{"formula": "GaAl2P3", "sg": "Cc, no. 9", "xc": "HSE06 hybrid DFT", "volume of the unit cell (Z = 4) [Å³]": 491.5}
{"formula": "Zn2SSe", "sg": "P-4m2, no. 115", "xc": "GGA-PBE", "volume of the unit cell [Å³]": 87.37, "number of formula units Z": 1}
{"formula": "HfV5CN5", "sg": "P3m1, no. 156", "xc": "DFT-LDA", "volume of the unit cell (12 atoms) [Å³]": 107.6, "volume per atom [Å³]": 8.964}
{"formula": "ordered Sn0.75Ge0.25Te", "sg": "R3m, no. 160", "xc": "GGA-PBEsol", "volume of the unit cell (hexagonal axes) [Å³]": 724.7, "number of atoms in the cell": 24, "volume per atom [Å³]": 30.20}
{"formula": "NaCaIrH6", "sg": "P42/mmc", "xc": "optB88-vdW", "volume of the unit cell [Å³]": 185.7, "number of formula units Z": 2}
{"formula": "Sr3Cu2O6", "sg": "I4/mmm, no. 139", "xc": "r2SCAN meta-GGA", "volume of the unit cell (Z = 2) [Å³]": 293.7}
{"formula": "SiC3", "sg": "P-6m2, no. 187", "xc": "PET-OMat-S+D3(BJ) (machine-learned potential)", "volume of the unit cell (4 atoms) [Å³]": 46.81}
{"formula": "Ti4GaC2Se", "sg": "P-6m2, no. 187", "xc": "GGA-PBEsol", "volume of the unit cell (8 atoms) [Å³]": 105.7}
{"formula": "FeGeSe", "sg": "P21/c, no. 14", "xc": "r2SCAN meta-GGA", "volume of the unit cell [Å³]": 185.3, "number of atoms in the cell": 12}
{"formula": "Zn6SSe5", "sg": "R3, no. 146", "xc": "GGA-PBEsol", "volume of the unit cell (hexagonal axes, Z = 3) [Å³]": 785.2}
{"formula": "Ba2ScInSe5", "sg": "Cmc21, no. 36", "xc": "r2SCAN meta-GGA", "volume of the unit cell (36 atoms) [Å³]": 1057}
{"formula": "Ca2Mg4Zn", "sg": "R-3m", "xc": "r2SCAN meta-GGA", "volume of the unit cell (hexagonal axes) [Å³]": 532.1, "number of formula units Z": 3}